DFT results

Formula, Space group, Method, p-type doping limit above the G0W0 VBM [eV], n-type dopability limit E_C − E_F (E_C from one-shot GW) [eV]
Hg2GeSe4, I-4, "r2SCAN+rVV10 for the defects, against the other code's G0W0 band edges", 0.77, -0.70